compound	symmetry	functional	result
Ga3PSe3	Pmn2_1	r2SCAN	largest squared electromechanical coupling factor for thickness-shear vibration 1.4 %; largest thin-film piezoelectric coefficient e_31,f 0.18 C/m2; highest piezoelectric harvester figure of merit 0.34 GPa
O6Se2Te	P2_1/c	r²SCAN+SOC	r2SCAN+SOC band gap 2.06 eV
C13H11N3O	P-1	r²SCAN+rVV10	C24 -2.2 GPa; C25 3.4 GPa; C26 -2.3 GPa; C34 -9.0 GPa; C35 7.7 GPa; C36 -2.2 GPa
AcI4Li	C2/m	HSE06	calculated minimum vertical gap between the valence and conduction bands 3.49 eV; calculated SOC-corrected band gap 3.09 eV; calculated smallest direct gap including spin–orbit coupling (SOC) 3.27 eV
cubic TiN(100) deposited on cubic TiRu(110), lattice match 2	-	r²SCAN+rVV10	interface separation energy 2.89 J/m^2; shortest interatomic distance across the interface 2.25 Å; Φ(TiN) − Φ(TiRu) -1.73 eV
Na3SbTb2Te6	C2/m	r²SCAN+rVV10	volume 31.2 Å³/atom
InSe4Ta2	Imm2	r²SCAN+rVV10	average interband ε₂ between 800 and 2500 nm 4.8
IrRh5V6	C2/m	r2SCAN	free-carrier plasma frequency 2.86 eV; v_F,rms 2.97 ×10⁵ m/s; ρλ 19.7 ×10⁻¹⁶ Ω m²; min. plasma freq. 2.23 eV; Drude plasma energy (maximum over directions) 3.57 eV; figure of merit ρλ along the optimal transport axis 12.1 ×10⁻¹⁶ Ω m²